First-principles data

tetragonal Ru2Ge3 by vdW-DF-cx → conventional cell volume (20 atoms) 302.8 Å³
tetragonal spinel Cu2GeO4 by r²SCAN+rVV10 → conventional cell volume (Z = 4) 296.0 Å³
TiHfPb2O6 (Pmm2) by MACE-MPA-0 (machine-learned potential) → conventional cell volume 139.7 Å³, number of formula units Z 1, volume per atom 13.97 Å³
SnNi5 (C2/m) by DFT (r2SCAN) → conventional cell volume 142.8 Å³, number of formula units Z 2
InCuOTe (P4/nmm) by BEEF-vdW → conventional cell volume (8 atoms) 157.1 Å³
ZrHfCo4Ge4 (Cmmm) by DFT (PBEsol) → conventional cell volume 281.8 Å³, number of formula units Z 2
Al2Pd8S (C2/m) by DFT (r2SCAN) → conventional cell volume (Z = 2) 326.0 Å³
ZnPb2F6 (I4/mmm) by DFT (LDA) → conventional cell volume (18 atoms) 231.6 Å³, volume per atom 12.87 Å³
Pt3Hg3Ga2 (Pm) by DFT (PBE) → conventional cell volume (Z = 1) 167.7 Å³
ZnCdMgSe3 (P3m1) by DFT (LDA) → conventional cell volume 300.2 Å³, number of formula units Z 2
SrAs2S4 (P1) by r²SCAN+rVV10 → conventional cell volume (7 atoms) 178.2 Å³
Cu3TaS3Se (R3m) by DFT (PBEsol) → conventional cell volume (hexagonal axes, 24 atoms) 491.2 Å³
CdSiS3 (R-3) by optPBE-vdW → conventional cell volume (hexagonal axes, 30 atoms) 591.1 Å³
AgCs2As (Cmcm) by hybrid DFT (HSE06) → conventional cell volume (Z = 4) 603.6 Å³
VZrBr6 (P-31m) by SevenNet-l3i5+D3(BJ) (machine-learned potential) → conventional cell volume 238.2 Å³, number of atoms in the cell 8
Ge2Te3 (P-31m) by DFT (LDA) → conventional cell volume 275.0 Å³, number of atoms in the cell 10